Calculated properties

| Compound | Space group | Case | Theory | Remark | Result | measured |
|---|---|---|---|---|---|---|
| LaYBi₂ | P4/mmm | - | PET-OMat-S (machine-learned potential) | - | lowest ω_opt(Γ) (< 0 if imaginary) 43.44 cm^-1 | - |
| GaSeF | C2/m | - | HSE06+D3(BJ) | - | lowest ω_opt(Γ) (< 0 if imaginary) 53.85 cm^-1 | - |
| K₃InNb₂O₈ | P3̄m1 | - | r2SCAN+D3(BJ)-ATM | - | lowest ω_opt(Γ) (< 0 if imaginary) 10.11 cm^-1; mean electronic dielectric constant ε∞ 3.142; static refractive index n(0) averaged over directions 1.773 | - |
| BaCdS2O8 | R-3 | on the lattice of BaMgS2O8 | r2SCAN+D4 | - | lowest ω_opt(Γ) (< 0 if imaginary) 101.6 cm^-1; mean electronic dielectric constant ε∞ 2.904; static refractive index n(0) averaged over directions 1.704; linear birefringence (e-ray index minus o-ray index) -0.020 | - |
| Ga4C3 | R-3m | -1.6% biaxial strain in the (0001) plane | DFT (r2SCAN) | - | lowest ω_opt(Γ) (< 0 if imaginary) 101.8 cm^-1 | - |
| HBr phase III | - | at 0.5 GPa | r2SCAN+D3(BJ) | - | lowest ω_opt(Γ) (< 0 if imaginary) 51.14 cm^-1 | - |
| IrCu8 | I4/mmm | +1.5% uniaxial strain along [110], other dimensions held | DFT (PBEsol) | - | lowest ω_opt(Γ) (< 0 if imaginary) 122.9 cm^-1 | - |
| K3AuO | Pm-3m | - | DFT (PBEsol) | - | lowest ω_opt(Γ) (< 0 if imaginary) 45.62 cm^-1 | - |
| HfTiRuZn | I4/mmm | - | DFT (PBEsol) | - | lowest ω_opt(Γ) (< 0 if imaginary) 104.2 cm^-1 | - |
| AgAlS₂ | P3m1 | -3% biaxial strain in the (0001) plane | DFT (r2SCAN) | - | lowest ω_opt(Γ) (< 0 if imaginary) 33.66 cm^-1; mean electronic dielectric constant ε∞ 7.026; static refractive index n(0) averaged over directions 2.651; linear birefringence (e-ray index minus o-ray index) 0.249 | unstrained AgAlS2 (chalcopyrite, I-42d): refractive index = 2.3 |
| MgLi₃ | Pm3̄m | - | DFT (PBEsol) | - | lowest ω_opt(Γ) (< 0 if imaginary) 214.9 cm^-1 | - |
| CaSnO3 | Cmcm | - | DFT (PBEsol) | - | lowest ω_opt(Γ) (< 0 if imaginary) 84.97 cm^-1; mean κ_lat (T = 300 K) 10.76 W/(m·K); lattice thermal conductivity (κxx + κyy + κzz)/3 at 300 K with one isotope per element 10.94 W/(m·K) | CaSnO3 (Pnma): thermal conductivity = 0.03 W/(cm K), or 3 W/(m K) (ceramic, 337.4 K, sample density 5.08 g/cm3, water absorption 0.57%, longitudinal heat flow) |
| CaTiPt₂Al | I4̄m2 | - | hybrid DFT (HSE06) | - | lowest ω_opt(Γ) (< 0 if imaginary) 106.0 cm^-1 | - |
| ordered In₀.₈Al₀.₂P₀.₂As₀.₈ | Imm2 | at 3 GPa | DFT (r2SCAN) | - | lowest ω_opt(Γ) (< 0 if imaginary) 44.50 cm^-1 | - |
| InZn4Al2 | C2/m | - | PET-OMAD-S (machine-learned potential) | doubtful | lowest ω_opt(Γ) (< 0 if imaginary) 51.40 cm^-1 | - |
| Cu2GeS2Se | Imm2 | +0.5% biaxial strain in the (001) plane | DFT (r2SCAN) | - | lowest ω_opt(Γ) (< 0 if imaginary) 68.12 cm^-1 | - |
| monoclinic Ga₂Se₃ | - | +1.5% biaxial strain in the (010) plane | DFT (PBEsol) | - | lowest ω_opt(Γ) (< 0 if imaginary) 51.52 cm^-1 | - |
| Ba₂LaRuO₆ | R3̄ | - | DFT (PBEsol) | not the ground state; doubtful: two programs disagree under PBEsol | lowest ω_opt(Γ) (< 0 if imaginary) 41.71 cm^-1 | - |
| V₅Si | Cmmm | - | DFT (r2SCAN) | - | lowest ω_opt(Γ) (< 0 if imaginary) 144.2 cm^-1 | - |
| Ba₂TlIO₆ | R3̄ | - | DFT (r2SCAN) | - | lowest ω_opt(Γ) (< 0 if imaginary) 64.00 cm^-1; mean electronic dielectric constant ε∞ 4.326; static refractive index n(0) averaged over directions 2.080; linear birefringence (e-ray index minus o-ray index) -0.057 | - |
| Co₅Al₇ | Amm2 | - | EAM (force field) | - | lowest ω_opt(Γ) (< 0 if imaginary) 81.63 cm^-1 | - |
| SrSnS3 | C2/m | - | hybrid DFT (HSE06) | - | lowest ω_opt(Γ) (< 0 if imaginary) -56.37 cm^-1 | - |
| WGe₅C₆ | C222 | at 12 GPa | DFT (r2SCAN) | - | lowest ω_opt(Γ) (< 0 if imaginary) 138.6 cm^-1 | - |
| Pd₂CuSn₄ | R3̄m | - | hybrid DFT (HSE06) | - | lowest ω_opt(Γ) (< 0 if imaginary) 51.42 cm^-1 | - |